Calculated properties

largely disordered PtSc on amorphous ZrO2 with 4.5 O/nm² between them was studied in r2SCAN (remark: a learned potential made the glass; this method failed its lab check), where its EWF equals 3.648 eV. a ReZr electrode on a-SiO2 was studied in r2SCAN (remark: a learned potential made the glass), where its EWF equals 3.651 eV and its electrode work function (WF) after interface cleavage equals 3.170 eV.